Formula	Space group	System	Method	Result	experiment
CoPSe	Pbca, No. 61	-	LDA+U	calculated energy band gap 0.59 eV	-
FeRhCoSi	F-43m	+2% uniaxial strain along [001]	DFT-LDA	magnetic moment per atom 1.12 μB/atom	-
lanthanum indium germanide La4In5Ge2	P2/m, No. 10	-	r2SCAN meta-GGA	Re(ε) at 633 nm -1.2; Im(ε) at 633 nm 19	-
zinc blende ZnS	-	(111)-plane biaxial strain: -3%, cell clamped out of plane	HSEsol	calculated Eg^dir 3.429 eV	unstrained ZnS (cubic, F-43m): band gap 3.8 eV (single crystal)